At the DFT-r2SCAN level, Nd2InGe2 (P4/mbm) shows a Nd 5d contribution to N(E_F) in states per eV per Nd atom of 0.52, an In 5s contribution to N(E_F) in states per eV per In atom of 0.23, an In 5p contribution to N(E_F) in states per eV per In atom of 0.21, a Ge 4s contribution to N(E_F) in states per eV per Ge atom of 0.052 and a Ge 4p contribution to N(E_F) in states per eV per Ge atom of 0.20.